Ni9Fe2Ta (No. 123) | DFT-r2SCAN | number of 5d electrons per tantalum atom in filled states: 4.2 | mean energy of the filled tantalum 5d states measured from the Fermi level: -3.79 eV | number of 3d electrons per iron atom in filled states: 6.5 | mean energy of the filled iron 3d states measured from the Fermi level: -3.92 eV | number of 3d electrons per nickel atom in filled states: 8.8 | mean energy of the filled nickel 3d states measured from the Fermi level: -2.42 eV
CoBiLi4O6 (No. 5) | r²SCAN+U | number of 2p electrons per oxygen atom in filled states: 5.1 | normalized first moment of the occupied O 2p projected density of states about the VBM: -2.31 eV
RuCrNb2 (No. 123) | DFT-r2SCAN | number of 4d electrons per niobium atom in filled states: 4.1 | mean energy of the filled niobium 4d states measured from the Fermi level: -2.84 eV | number of 3d electrons per chromium atom in filled states: 5.2 | mean energy of the filled chromium 3d states measured from the Fermi level: -1.72 eV | number of 4d electrons per ruthenium atom in filled states: 7.3 | mean energy of the filled ruthenium 4d states measured from the Fermi level: -3.25 eV
CeTl2GeS4 (No. 10) | r²SCAN+rVV10 | number of 4s electrons per germanium atom in filled states: 1.9 | normalized first moment of the occupied Ge 4s projected density of states about the VBM: -6.14 eV | number of 4p electrons per germanium atom in filled states: 1.7 | number of 3p electrons per sulfur atom in filled states: 4.5 | normalized first moment of the occupied S 3p projected density of states about the VBM: -2.52 eV
C10H18FN7STe (No. 2) | r²SCAN+rVV10 | number of 2p electrons per carbon atom in filled states: 2.8 | normalized first moment of the occupied C 2p projected density of states about the VBM: -5.26 eV | number of 1s electrons per hydrogen atom in filled states: 0.7 | normalized first moment of the occupied H 1s projected density of states about the VBM: -5.32 eV | number of 2p electrons per nitrogen atom in filled states: 3.5 | normalized first moment of the occupied N 2p projected density of states about the VBM: -3.73 eV
NH4BC4N4 (No. 88) | r²SCAN+rVV10 | number of 2p electrons per carbon atom in filled states: 2.5 | normalized first moment of the occupied C 2p projected density of states about the VBM: -1.90 eV | number of 1s electrons per hydrogen atom in filled states: 0.5 | normalized first moment of the occupied H 1s projected density of states about the VBM: -5.44 eV | number of 2p electrons per boron atom in filled states: 2.3 | normalized first moment of the occupied B 2p projected density of states about the VBM: -4.55 eV
perovskite PdLaO3 | DFT-r2SCAN | number of 5d electrons per lanthanum atom in filled states: 1.1 | mean energy of the filled lanthanum 5d states measured from the Fermi level: -4.20 eV | number of 4f electrons per lanthanum atom in filled states: 0.2 | mean energy of the filled lanthanum 4f states measured from the Fermi level: -3.12 eV | number of 4d electrons per palladium atom in filled states: 8.2 | mean energy of the filled palladium 4d states measured from the Fermi level: -3.70 eV
GaSc4GeC2 (No. 187) | DFT-r2SCAN | number of 3d electrons per scandium atom in filled states: 1.7 | number of 4s electrons per gallium atom in filled states: 1.4 | mean energy of the filled gallium 4s states measured from the Fermi level: -5.33 eV | number of 4p electrons per gallium atom in filled states: 2.3 | mean energy of the filled gallium 4p states measured from the Fermi level: -1.47 eV | number of 4s electrons per germanium atom in filled states: 1.6
HgNaAs (No. 70) | r²SCAN+rVV10 | number of 5d electrons per mercury atom in filled states: 9.9 | normalized first moment of the occupied Hg 5d projected density of states about the VBM: -7.17 eV | number of 4s electrons per arsenic atom in filled states: 1.8 | normalized first moment of the occupied As 4s projected density of states about the VBM: -10.33 eV | number of 4p electrons per arsenic atom in filled states: 4.4 | normalized first moment of the occupied As 4p projected density of states about the VBM: -1.84 eV
Cs2Co3RhF12 (C2/m) | r²SCAN+U | number of 2p electrons per fluorine atom in filled states: 5.7 | mean energy of the filled fluorine 2p states measured from the Fermi level: -4.30 eV
Al4CoNd (No. 51) | DFT-r2SCAN | number of 5d electrons per neodymium atom in filled states: 2.4 | mean energy of the filled neodymium 5d states measured from the Fermi level: -2.67 eV | number of 3d electrons per cobalt atom in filled states: 8.1 | mean energy of the filled cobalt 3d states measured from the Fermi level: -2.19 eV | number of 3p electrons per aluminum atom in filled states: 2.1 | mean energy of the filled aluminum 3p states measured from the Fermi level: -3.71 eV
Zn2Ag5Sc (No. 38) | DFT-r2SCAN | number of 3d electrons per scandium atom in filled states: 2.0 | mean energy of the filled scandium 3d states measured from the Fermi level: -2.06 eV | number of 4d electrons per silver atom in filled states: 9.8 | mean energy of the filled silver 4d states measured from the Fermi level: -5.14 eV | number of 3d electrons per zinc atom in filled states: 10 | mean energy of the filled zinc 3d states measured from the Fermi level: -7.56 eV
YBiMoO6 (P-31c) | DFT-r2SCAN | number of 4d electrons per yttrium atom in filled states: 1.1 | normalized first moment of the occupied Y 4d projected density of states about the VBM: -3.74 eV | number of 6s electrons per bismuth atom in filled states: 1.8 | normalized first moment of the occupied Bi 6s projected density of states about the VBM: -8.74 eV | number of 6p electrons per bismuth atom in filled states: 1.2 | normalized first moment of the occupied Bi 6p projected density of states about the VBM: -4.61 eV
CuPdBr4 (C2/m) | r²SCAN+U+rVV10 | number of 3d electrons per copper atom in filled states: 9.5 | normalized first moment of the occupied Cu 3d projected density of states about the VBM: -3.79 eV | number of 4d electrons per palladium atom in filled states: 8.9 | normalized first moment of the occupied Pd 4d projected density of states about the VBM: -1.98 eV | number of 4p electrons per bromine atom in filled states: 5.3 | normalized first moment of the occupied Br 4p projected density of states about the VBM: -2.82 eV
SnNb4C2Se (No. 187) | DFT-r2SCAN | number of 4d electrons per niobium atom in filled states: 4.1 | mean energy of the filled niobium 4d states measured from the Fermi level: -3.62 eV | number of 5s electrons per tin atom in filled states: 1.4 | mean energy of the filled tin 5s states measured from the Fermi level: -7.97 eV | number of 5p electrons per tin atom in filled states: 2.7 | mean energy of the filled tin 5p states measured from the Fermi level: -3.50 eV
WNaRbSe4 (No. 11) | r²SCAN+rVV10 | number of 4p electrons per rubidium atom in filled states: 6.0 | normalized first moment of the occupied Rb 4p projected density of states about the VBM: -10.42 eV | number of 5d electrons per tungsten atom in filled states: 4.7 | number of 4p electrons per selenium atom in filled states: 4.6 | normalized first moment of the occupied Se 4p projected density of states about the VBM: -1.91 eV
Bi2MnIrO8 (Cmmm) | r²SCAN+U | number of 5d electrons per iridium atom in filled states: 6.4 | mean energy of the filled iridium 5d states measured from the Fermi level: -4.27 eV | number of 2p electrons per oxygen atom in filled states: 4.9 | mean energy of the filled oxygen 2p states measured from the Fermi level: -4.02 eV
InRuZr6 (No. 148) | DFT-r2SCAN | number of 4d electrons per zirconium atom in filled states: 3.1 | mean energy of the filled zirconium 4d states measured from the Fermi level: -1.62 eV | number of 4d electrons per ruthenium atom in filled states: 7.3 | mean energy of the filled ruthenium 4d states measured from the Fermi level: -2.62 eV | number of 5s electrons per indium atom in filled states: 1.1 | mean energy of the filled indium 5s states measured from the Fermi level: -6.22 eV
InPt6Mo (No. 123) | DFT-r2SCAN | number of 4d electrons per molybdenum atom in filled states: 5.0 | mean energy of the filled molybdenum 4d states measured from the Fermi level: -3.64 eV | number of 5d electrons per platinum atom in filled states: 8.9 | mean energy of the filled platinum 5d states measured from the Fermi level: -3.78 eV | number of 5s electrons per indium atom in filled states: 1.2 | mean energy of the filled indium 5s states measured from the Fermi level: -6.86 eV
La2Ir3AlSi4 (P-4m2) | DFT-r2SCAN | number of 3p electrons per aluminum atom in filled states: 2.2 | mean energy of the filled aluminum 3p states measured from the Fermi level: -4.42 eV | number of 3p electrons per silicon atom in filled states: 2.8 | mean energy of the filled silicon 3p states measured from the Fermi level: -3.76 eV
Y3Pd3Ga2 (Cmcm) | DFT-r2SCAN | number of 4d electrons per yttrium atom in filled states: 1.9 | mean energy of the filled yttrium 4d states measured from the Fermi level: -2.15 eV | number of 4d electrons per palladium atom in filled states: 9.3 | mean energy of the filled palladium 4d states measured from the Fermi level: -3.43 eV | number of 4s electrons per gallium atom in filled states: 1.2 | mean energy of the filled gallium 4s states measured from the Fermi level: -6.68 eV
NaNpO4 (Cmmm) | DFT-r2SCAN | number of 6d electrons per neptunium atom in filled states: 1.7 | normalized first moment of the occupied Np 6d projected density of states about the VBM: -3.50 eV | number of 5f electrons per neptunium atom in filled states: 3.6 | normalized first moment of the occupied Np 5f projected density of states about the VBM: -2.14 eV | number of 2p electrons per oxygen atom in filled states: 4.4 | normalized first moment of the occupied O 2p projected density of states about the VBM: -2.36 eV
TaSr2N3 (No. 63) | DFT-r2SCAN | number of 5d electrons per tantalum atom in filled states: 2.8 | normalized first moment of the occupied Ta 5d projected density of states about the VBM: -3.35 eV | number of 2p electrons per nitrogen atom in filled states: 4.4 | normalized first moment of the occupied N 2p projected density of states about the VBM: -2.32 eV
Rb2ZrP2O8 (No. 147) | DFT-r2SCAN | number of 4p electrons per rubidium atom in filled states: 6.0 | normalized first moment of the occupied Rb 4p projected density of states about the VBM: -8.57 eV | number of 4d electrons per zirconium atom in filled states: 1.7 | normalized first moment of the occupied Zr 4d projected density of states about the VBM: -3.86 eV | number of 3p electrons per phosphorus atom in filled states: 1.0 | normalized first moment of the occupied P 3p projected density of states about the VBM: -4.67 eV